First-principles data

MnNi2Ge3 in Cmmm / r²SCAN / Mn 3d partial density of states at the Fermi level per eV per Mn atom 0.56 / Ni 3d partial density of states at the Fermi level per eV per Ni atom 0.64 / Ge 4s partial density of states at the Fermi level per eV per Ge atom 0.068 / Ge 4p partial density of states at the Fermi level per eV per Ge atom 0.34
In4AlAs5 in No. 119 / LDA (remark: doubtful: it includes the strain energy of another functional's geometry) / ΔHf -0.3 eV atom⁻¹
SrAg2P in No. 119 / GGA-PBEsol / ΔHf -0.4 eV atom⁻¹
Cu2ZrF8 in No. 23 / r2SCAN+U / electric field gradient (EFG) Vzz at copper nuclei -20.2 ×10²¹ V/m² / (Vxx − Vyy)/Vzz at the Cu site 0.06 / absolute value of eQV_zz/h at the copper nucleus 107 MHz / highest pure quadrupole resonance frequency of copper 53.8 MHz / electric field gradient (EFG) Vzz at zirconium nuclei -7.25 ×10²¹ V/m² / (Vxx − Vyy)/Vzz at the Zr site 0.65
TiVGaN in P-3m1 / r²SCAN / avg. Bader vol. (Ti) 9.6 Å³ / avg. Bader vol. (V) 9.7 Å³ / avg. Bader vol. (Ga) 19.1 Å³ / avg. Bader vol. (N) 10.4 Å³
RuPt2Al4 in R-3m / r²SCAN / mean atomic volume 15 Å³ per atom
orthorhombic BaPdS2(010) covered by cubic YP(100) / r2SCAN+rVV10 (remark: this method failed a lab check: work of separation) / work of separation 0.534 J/m2
a-Zr$_{28.4}$Ba$_{9.5}$O$_{54.1}$N$_{8.1}$ / r2SCAN+rVV10 (remark: a learned potential made the glass) / average Ba Born effective charge Z* 2.84 e / average N Born effective charge Z* -3.13 e / average O Born effective charge Z* -2.56 e / average Zr Born effective charge Z* 4.82 e
CaMnF5 in P21/c / r2SCAN+U / mean-field ordering temperature 108 K / Weiss temperature θW -107 K / energy span of the magnon dispersion 14 meV / largest spin-wave velocity 8.4 km s⁻¹
PdP2 in C2/c, -1.6% uniaxial strain along [001] / MGGAC / calculated smallest direct gap 1.126 eV
BaEuI2Br2 in P2/c / r2SCAN+rVV10 / electric field gradient (EFG) Vzz at bromine nuclei -4.14 ×10²¹ V/m² / (Vxx − Vyy)/Vzz at the Br site 0.58 / absolute value of eQV_zz/h at the bromine nucleus 30.9 MHz / highest pure quadrupole resonance frequency of bromine 16.3 MHz
BaLu2O4 in No. 62, Zr substitutional on Lu (Zr_Lu), site 4c at 0.08 0.25 0.89 / HSE06 (remark: further charges may be stable) / (1+/0) level relative to the valence band maximum 4.69 eV / (1+/0) level's depth below the conduction band minimum 0.03 eV
RbCoTiSe3 in No. 11 / r²SCAN / conduction-band effective mass along b 0.52 m0 / electron effective mass along an axis tilted 13 degrees from [101] 2.3 m0 / electron effective mass along an axis tilted 7 degrees from [10−1] 10 m0
film of crystalline HfWN2 on a-Al2O3, interfacial oxygen 7 nm⁻² / r2SCAN with HSE06 band edges (remark: a learned potential made the glass; doubtful) / ΦBp 3.052 eV
CsRb3Mg2Pb2 in No. 6 / r²SCAN / convex hull distance ΔE_hull 3 meV/atom / cohesive energy 1.73 eV atom⁻¹ / mass per unit volume 3.89 g/cc / spin-orbit-corrected formation energy per atom -0.248 eV atom⁻¹
MnCuGa in No. 194 / r2SCAN+rVV10 / ΔHf -0.2 eV atom⁻¹
YCu2P2 in No. 164 / r²SCAN / electric field gradient (EFG) Vzz at yttrium nuclei -0.24 ×10²¹ V/m² / (Vxx − Vyy)/Vzz at the Y site 0.00 / electric field gradient (EFG) Vzz at copper nuclei 1.33 ×10²¹ V/m² / (Vxx − Vyy)/Vzz at the Cu site 0.00 / absolute value of eQV_zz/h at the copper nucleus 7.07 MHz / highest pure quadrupole resonance frequency of copper 3.53 MHz
Ti15RuS32 in R-3m / r²SCAN / magnetic moment 0.0 Bohr magnetons per atom
Sr2ZnBiSb in No. 36 / r2SCAN+rVV10 / absolute value of eQV_zz/h at the bismuth nucleus 491 MHz / highest pure quadrupole resonance frequency of bismuth 78.2 MHz / electric field gradient (EFG) Vzz at antimony nuclei -17.8 ×10²¹ V/m² / (Vxx − Vyy)/Vzz at the Sb site 0.77 / absolute value of eQV_zz/h at the antimony nucleus 234 MHz / highest pure quadrupole resonance frequency of antimony 64.2 MHz
Hf4CN3 in No. 166, (10-17) surface / r²SCAN / electron work function 3.4 eV
CaBiO3 in No. 14 / r²SCAN / convex hull distance ΔE_hull 20 meV/atom / cohesive energy 4.57 eV atom⁻¹ / mass per unit volume 6.87 g/cc / spin-orbit-corrected formation energy per atom -1.899 eV atom⁻¹
C22H14Cl2O in No. 7 / r2SCAN+rVV10 / avg. Bader vol. (C) 10.5 Å³ / avg. Bader vol. (H) 6.6 Å³ / avg. Bader vol. (O) 15.2 Å³ / avg. Bader vol. (Cl) 30.8 Å³
FeSnSbO6 in P42nm / r2SCAN+U / average iron spin moment with its induced spin polarisation included 5 μ_B
C14H12N2O5 in No. 2 / r2SCAN+rVV10 / avg. Bader vol. (C) 9.6 Å³ / avg. Bader vol. (H) 4.9 Å³ / avg. Bader vol. (O) 16.3 Å³ / avg. Bader vol. (N) 13.4 Å³